Simulation summary

According to r2SCAN+rVV10, AgAl3As2Te2 (space group P-4m2) has a unit cell volume of 210.2 Å³ and a number of atoms in the cell of 8.
At the DFT (r2SCAN) level, Cr₂MnC₂ (space group Pnma) shows a unit cell volume of 177.8 Å³, a number of formula units Z of 4 and a volume per atom of 8.890 Å³.
According to rVV10, HfMo₂Se₂Te₄ (space group P6̄m2) has a unit cell volume (9 atoms) of 243.1 Å³ and a volume per atom of 27.01 Å³.
According to DFT (r2SCAN), Tb₂PdO₄ (space group P2₁/c) has a unit cell volume (Z = 2) of 185.6 Å³.
According to hybrid DFT (HSE06), dolomite-type MgSn(BO₃)₂ has a unit cell volume (hexagonal axes) of 287.7 Å³ and a number of formula units Z of 3.
At the DFT (r2SCAN) level, Pt₃Ga₂Si₄ (space group I4/mmm) shows a unit cell volume of 294.5 Å³, a number of atoms in the cell of 18 and a volume per atom of 16.36 Å³.
At the DFT (r2SCAN) level, Sr₃Ga(BO₃)₃ (space group R3̄) shows a unit cell volume (hexagonal axes) of 1115 Å³ and a number of formula units Z of 6.
According to r2SCAN+rVV10, BiAuHfTe₄ (space group Pmn2₁) has a unit cell volume (14 atoms) of 442.8 Å³.
At the DFT (r2SCAN) level, Ga₄SiO₈ (space group C2/m) shows a unit cell volume (Z = 2) of 271.7 Å³.
At the DFT (PBE) level, Ca₂Ir₂SO₅ (space group Cm) shows a unit cell volume of 256.3 Å³ and a number of formula units Z of 2.
According to MACE-MPA-0 (machine-learned potential), CoPd (space group P3m1) has a unit cell volume of 107.3 Å³, a number of atoms in the cell of 8 and a volume per atom of 13.41 Å³.
According to vdW-DF2, Ba₅(BO₃)₃F (space group Pnma) has a unit cell volume (72 atoms) of 1244 Å³.
According to DFT (r2SCAN), Mg4HfAu5 (space group P4/mmm) has a unit cell volume (10 atoms) of 178.6 Å³.
At the DFT (PBEsol) level, CaRe₄B₄ (space group P4₂/n) shows a unit cell volume (18 atoms) of 227.5 Å³.
At the DFT (LDA) level, β-TaNO (space group P2₁/c) shows a unit cell volume (Z = 4) of 123.7 Å³.
At the DFT (r2SCAN) level, HfPt5Al (space group P4/mmm) shows a unit cell volume (Z = 1) of 112.9 Å³.